According to r²SCAN, Sc4RuAg [P4/mmm] has a ΔE_hull of 79 meV atom⁻¹, a cohesive energy Ec of 4.51 eV per atom, an electronic DOS g(EF) of 0.72 per eV per atom, a bare Sommerfeld coefficient of 10.26 mJ/(mol K²) and a crystallographic density Dx of 5.24 g/cm3. At the r²SCAN level, Ru₂Y₂Si₂B [No. 12] shows a ΔE_hull of 0.0 meV atom⁻¹, a cohesive energy Ec of 6.09 eV per atom, an electronic DOS g(EF) of 0.35 per eV per atom, a bare Sommerfeld coefficient of 5.81 mJ/(mol K²) and a crystallographic density Dx of 6.16 g/cm3. At the r²SCAN level, Au₂Ag₄Ba₃ [No. 12] shows a ΔE_hull of 0.0 meV atom⁻¹, a cohesive energy Ec of 3.20 eV per atom, an electronic DOS g(EF) of 0.33 per eV per atom, a bare Sommerfeld coefficient of 7.02 mJ/(mol K²), a crystallographic density Dx of 7.82 g/cm3 and a ΔHf (incl. SOC) of -0.480 eV per atom. According to r²SCAN, Rh₆MgGeAs₃ [No. 187] has a ΔE_hull of 3 meV atom⁻¹, a cohesive energy Ec of 4.85 eV per atom, an electronic DOS g(EF) of 0.45 per eV per atom, a bare Sommerfeld coefficient of 11.7 mJ/(mol K²) and a crystallographic density Dx of 9.39 g/cm3. At the r²SCAN level, AuNbZr₆ [No. 139] shows a ΔE_hull of 103 meV atom⁻¹, a cohesive energy Ec of 5.58 eV per atom, an electronic DOS g(EF) of 1.07 per eV per atom, a bare Sommerfeld coefficient of 20.16 mJ/(mol K²), a crystallographic density Dx of 8.10 g/cm3 and a ΔHf (incl. SOC) of -0.096 eV per atom. At the r²SCAN level, In₆Pt₄Sr [No. 121] shows a ΔE_hull of 15 meV atom⁻¹, a cohesive energy Ec of 4.23 eV per atom, an electronic DOS g(EF) of 0.44 per eV per atom, a bare Sommerfeld coefficient of 11.6 mJ/(mol K²), a crystallographic density Dx of 10.42 g/cm3 and a ΔHf (incl. SOC) of -0.670 eV per atom. At the r²SCAN level, ZnPtPdMg [No. 216] shows a ΔE_hull of 34 meV atom⁻¹, a cohesive energy Ec of 3.96 eV per atom, an electronic DOS g(EF) of 0.34 per eV per atom, a bare Sommerfeld coefficient of 3.20 mJ/(mol K²), a crystallographic density Dx of 11.07 g/cm3 and a ΔHf (incl. SOC) of -0.698 eV per atom. At the r²SCAN level, Ca4Zn [I4/mmm] shows a ΔE_hull of 9 meV atom⁻¹, a cohesive energy Ec of 2.05 eV per atom, an electronic DOS g(EF) of 1.04 per eV per atom, a bare Sommerfeld coefficient of 12.25 mJ/(mol K²) and a crystallographic density Dx of 2.13 g/cm3. According to r2SCAN+rVV10, Zn₂CaSr₂Ge₂ [No. 166] has a ΔE_hull of 88 meV atom⁻¹, a cohesive energy Ec of 3.04 eV per atom, an electronic DOS g(EF) of 0.32 per eV per atom, a bare Sommerfeld coefficient of 5.32 mJ/(mol K²) and a crystallographic density Dx of 4.21 g/cm3. According to r2SCAN+rVV10, La₇AsCl₁₂ [No. 148] has a ΔE_hull of 71 meV atom⁻¹, a cohesive energy Ec of 4.85 eV per atom, an electronic DOS g(EF) of 0.28 per eV per atom, a bare Sommerfeld coefficient of 13.0 mJ/(mol K²) and a crystallographic density Dx of 3.91 g/cm3. At the r²SCAN level, LiPb2SbS4 [Imma] shows a ΔE_hull of 59 meV atom⁻¹, a cohesive energy Ec of 3.36 eV per atom, an electronic DOS g(EF) of 0.003 per eV per atom, a bare Sommerfeld coefficient of 0.048 mJ/(mol K²), a crystallographic density Dx of 5.96 g/cm3 and a ΔHf (incl. SOC) of -0.607 eV per atom. At the r²SCAN level, AlPtLa₂ [No. 38] shows a ΔE_hull of 73 meV atom⁻¹, a cohesive energy Ec of 5.09 eV per atom, an electronic DOS g(EF) of 1.01 per eV per atom, a bare Sommerfeld coefficient of 9.56 mJ/(mol K²), a crystallographic density Dx of 7.64 g/cm3 and a ΔHf (incl. SOC) of -0.804 eV per atom. According to r²SCAN, AlMn₆ScGe₅ [No. 187] has a ΔE_hull of 26 meV atom⁻¹, a cohesive energy Ec of 3.86 eV per atom, an electronic DOS g(EF) of 0.44 per eV per atom, a bare Sommerfeld coefficient of 13.7 mJ/(mol K²) and a crystallographic density Dx of 6.68 g/cm3. At the r²SCAN level, AuPd₂Sc₂ [No. 15] shows a ΔE_hull of 71 meV atom⁻¹, a cohesive energy Ec of 4.77 eV per atom, an electronic DOS g(EF) of 0.52 per eV per atom, a bare Sommerfeld coefficient of 6.15 mJ/(mol K²), a crystallographic density Dx of 9.25 g/cm3 and a ΔHf (incl. SOC) of -0.845 eV per atom. At the r²SCAN level, U₃NaK₄O₁₂ [No. 229] shows a ΔE_hull of 24 meV atom⁻¹, a cohesive energy Ec of 5.56 eV per atom, an electronic DOS g(EF) of 0.52 per eV per atom, a bare Sommerfeld coefficient of 24.4 mJ/(mol K²), a crystallographic density Dx of 5.59 g/cm3 and a ΔHf (incl. SOC) of -2.863 eV per atom. At the r²SCAN level, Al₇Sr [No. 225] shows a ΔE_hull of 321 meV atom⁻¹, a cohesive energy Ec of 3.21 eV per atom, an electronic DOS g(EF) of 0.29 per eV per atom, a bare Sommerfeld coefficient of 5.52 mJ/(mol K²) and a crystallographic density Dx of 3.01 g/cm3.